Ru2ZnSi (space group Fm-3m, no. 225) / r2SCAN meta-GGA / closest Ru–Si contact distance 2.55 Å / closest Ru–Zn contact distance 2.55 Å
Cs5Tl9 (space group P-62m, no. 189) / r2SCAN meta-GGA / minimum Tl–Tl interatomic distance 3.11 Å / closest Cs–Tl contact distance 3.94 Å
AgAu5Ga (space group P4/mmm) / r2SCAN meta-GGA / closest Au–Ga contact distance 2.61 Å / closest Ag–Au contact distance 2.92 Å / minimum Au–Au interatomic distance 2.92 Å
NiGa2CrO6 (space group C2/c, no. 15) / r2SCAN+U / closest Ga–O contact distance 1.83 Å / closest Cr–O contact distance 1.86 Å / closest Ni–O contact distance 2.02 Å
ScPdAl4 (space group Cmcm) / r2SCAN meta-GGA / closest Pd–Al contact distance 2.44 Å / minimum Al–Al interatomic distance 2.67 Å / closest Sc–Al contact distance 2.85 Å
Y6AgAl2 (space group Immm, no. 71) / r2SCAN meta-GGA / minimum Al–Al interatomic distance 2.56 Å / closest Y–Al contact distance 2.94 Å / closest Y–Ag contact distance 3.17 Å
copper(I) dichromate (Cu2Cr2O7) (space group Fdd2, no. 43) / r2SCAN+U / closest Cr–O contact distance 1.65 Å / closest Cu–O contact distance 1.93 Å
ScIn(PO4)2 (space group I-4m2, no. 119) / r2SCAN meta-GGA / closest P–O contact distance 1.54 Å / closest Sc–O contact distance 2.18 Å / closest In–O contact distance 2.20 Å
Ti2Br3Cl3 (space group Pm, no. 6) / r2SCAN+U+rVV10 / closest Ti–Cl contact distance 2.43 Å / closest Ti–Br contact distance 2.58 Å
Ni4Pt3Zn (space group C2, no. 5) / r2SCAN meta-GGA / minimum Ni–Ni interatomic distance 2.50 Å / closest Ni–Pt contact distance 2.55 Å / closest Ni–Zn contact distance 2.60 Å
NaMgRhF6 (space group P-31c) / r2SCAN meta-GGA / closest Rh–F contact distance 1.99 Å / closest Mg–F contact distance 2.00 Å / closest Na–F contact distance 2.30 Å
Sc5Co4Ga (space group P4/mmm, no. 123) / r2SCAN meta-GGA / closest Sc–Co contact distance 2.68 Å / closest Sc–Ga contact distance 2.89 Å
Ru2O5 (space group C2/c) / r2SCAN meta-GGA / closest Ru–O contact distance 1.84 Å
La5GeS4 (space group I4/m) / r2SCAN+rVV10 / closest La–S contact distance 2.96 Å / closest La–Ge contact distance 2.97 Å
C2HAg2ClN2S2 (space group P21/c) / r2SCAN+rVV10 / closest C–H contact distance 1.09 Å / closest C–N contact distance 1.30 Å / closest C–S contact distance 1.72 Å / closest Ag–N contact distance 2.22 Å / closest H–Cl contact distance 2.54 Å
NaEu2O3 (space group Immm, no. 71) / r2SCAN meta-GGA / closest Eu–O contact distance 2.41 Å / closest Na–O contact distance 2.41 Å
Mn2Pd3Au4 (space group C2/m) / r2SCAN meta-GGA / closest Mn–Pd contact distance 2.73 Å / closest Mn–Au contact distance 2.76 Å
TaNb6W (space group Amm2) / r2SCAN meta-GGA / minimum Nb–Nb interatomic distance 2.82 Å / closest Nb–W contact distance 2.83 Å / closest Ta–Nb contact distance 2.83 Å
CrNiRhPt (space group Pmmm) / r2SCAN meta-GGA / closest Cr–Rh contact distance 2.62 Å / closest Ni–Pt contact distance 2.62 Å
HfTiFeCo (space group F-43m, no. 216) / r2SCAN meta-GGA / closest Hf–Fe contact distance 2.66 Å / closest Ti–Co contact distance 2.66 Å / closest Ti–Fe contact distance 2.66 Å
Au5Zn3In (space group P63/mcm) / r2SCAN meta-GGA / closest Au–Zn contact distance 2.56 Å / closest Au–In contact distance 2.86 Å / minimum Au–Au interatomic distance 2.87 Å
half-Heusler LiCdAs / r2SCAN meta-GGA / closest Cd–As contact distance 2.72 Å / closest Li–As contact distance 2.72 Å
Sr4Bi2O9 (space group P2_1/c, no. 14) / r2SCAN meta-GGA / closest Bi–O contact distance 2.03 Å / closest Sr–O contact distance 2.39 Å
copper antimony disulfide (CuSbS2) (space group Pnma, no. 62) / r2SCAN+rVV10 / closest Cu–S contact distance 2.25 Å / closest Sb–S contact distance 2.57 Å
E-type ytterbium(III) sulfide / r2SCAN meta-GGA / closest Yb–S contact distance 2.68 Å
LaSiF (space group Cmcm, no. 63) / r2SCAN meta-GGA / minimum Si–Si interatomic distance 2.35 Å / closest La–F contact distance 2.57 Å
Zn2MnTe3 (space group Cc, no. 9) / r2SCAN+rVV10 / closest Zn–Te contact distance 2.64 Å / closest Mn–Te contact distance 2.70 Å
La3Ru8P8 (space group P4/mmm) / r2SCAN meta-GGA / closest Ru–P contact distance 2.30 Å / closest La–P contact distance 3.23 Å
Ca2Ga3Si (space group Cm, no. 8) / r2SCAN meta-GGA / minimum Ga–Ga interatomic distance 2.58 Å / closest Ga–Si contact distance 2.60 Å / closest Ca–Si contact distance 3.11 Å / closest Ca–Ga contact distance 3.12 Å
VCrP (space group P-62m, no. 189) / r2SCAN meta-GGA / closest Cr–P contact distance 2.25 Å / closest V–P contact distance 2.47 Å
Y2AgAl (space group P4/mmm, no. 123) / r2SCAN meta-GGA / closest Y–Ag contact distance 3.15 Å / closest Y–Al contact distance 3.15 Å
SrFe4O8 (space group P-1) / r2SCAN+U / closest Fe–O contact distance 1.83 Å / closest Sr–O contact distance 2.54 Å